First-principles data

- GaSb(100)–Cr3Si interface: DFT-r2SCAN interfacial energy per unit area (γ_int) 2.04 J/m^2
- Cu2ZnGeSe2S2 (space group Pmn2_1, orthorhombic), holes: r²SCAN with spin–orbit coupling (remark: The undoped crystal's own electrons and holes change the coefficient by 10 μV/K or more up to 10¹⁸ per cm³ at 600 K and up to 10¹⁹ at 900 K, and the second set's often at heavier doping and lower temperature too. Those values, of which some even have their sign reversed, hang on the gap, and on giving electrons and holes the same relaxation time. r2SCAN usually makes a gap too narrow. HSE06 gives these bands a gap of 1.45 eV) Seebeck coefficient (1e+18 cm⁻³ doping, 900 K) -41 μV/K, Seebeck coefficient (1e+19 cm⁻³ doping, 900 K) 434 μV/K, Seebeck coefficient (1e+20 cm⁻³ doping, 900 K) 281 μV/K, Seebeck coefficient (1e+21 cm⁻³ doping, 900 K) 138 μV/K
- C13H12N2O2 (space group P-1, triclinic), external pressure of 3 GPa: HSE06+D3(BJ) calculated minimum direct energy gap 3.446 eV
- C3H8ON2F (space group P1): the Bethe-Salpeter equation (on r²SCAN's bands) Bethe-Salpeter binding energy Eb of the first singlet exciton 3.590 eV, exciton singlet–triplet splitting 396.6 meV, oscillator strength of the first bright exciton along its strongest polarization direction 2.6 per nm³, first bright exciton's total oscillator strength 0.86 per nm³, energy spacing from the lowest singlet exciton (S1) to the first nondark one 419 meV, energy separation from S1 to the first bright excitonic state 1911 meV
- YRh5Si2 (space group Immm, orthorhombic): DFT-r2SCAN number of electrons in occupied 4d states per Y atom 1.9, mean energy of the filled yttrium 4d states measured from the Fermi level -2.53 eV, number of electrons in occupied 4d states per Rh atom 8.4, mean energy of the filled rhodium 4d states measured from the Fermi level -2.68 eV, number of electrons in occupied 3p states per Si atom 2.6, mean energy of the filled silicon 3p states measured from the Fermi level -4.27 eV
- Li3Cr2VO6 (space group C2/m): r²SCAN+U mean Bader effective charge QB of Li 0.90 e, mean Bader effective charge QB of Cr 1.81 e, mean Bader effective charge QB of V 1.90 e, mean Bader effective charge QB of O -1.37 e
- CaPd4InSn2 (space group R-3m, rhombohedral): DFT-r2SCAN K0 88 GPa
- crystalline HfMoN2–a-HfO2 interface, with 2 interfacial O atoms per nm²: r²SCAN with HSE06 band edges (remark: a learned potential made the glass; doubtful) Schottky barrier to the valence band 3.834 eV
- MgZn4O5 (space group P3m1), at 300 K: DFT-r2SCAN phonon thermal conductivity along the a axis 36 W/mK, κL,b 36 W/mK, lattice thermal conductivity along the c axis 19 W/mK
- LaZn2PN4 (space group I-42m): DFT-r2SCAN enthalpy of formation -0.87 eV/atom
- Rb2HgGeSe4 (space group I-42m, tetragonal): DFT-r2SCAN calculated bandgap 1.90 eV
- KTlO2 (space group R-3m, rhombohedral), Ba substituting for K (Ba_{K}): r²SCAN with HSE06 band edges (remark: further charges may be stable) transition level ε(+1/0) measured down from the CBM 0.03 eV
- AgPd(IO3)3 (space group P-1): DFT-r2SCAN hole effective mass at 14° from [1−1−1] 6.8 m0, hole effective mass at 20° from [1−11] 12 m0, hole effective mass at 15° from [110] 35 m0
- Zr2TiSi2 (space group P4/mbm, tetragonal): DFT-r2SCAN electronic density of states at the Fermi level N(EF) 0.39 per eV per atom
- RuRhNi2Al4 (space group P4/mmm, tetragonal), Cu substituting for Ru (Cu_{Ru}), 1 out of 4: TM (remark: doubtful: it includes the strain energy of another functional's geometry) energy of substitution 0.94 eV
- Cs2AlH5 (space group P4/mmm, tetragonal): vdW-DF3-opt1 V/N 18.9 Å³/atom